DFT-PBEsol predicts that IrRuNiSi3 (iridium ruthenium nickel silicide) [Pm] has a unit cell volume (Z = 2) of 151.1 Å³ and a volume per atom of 12.60 Å³.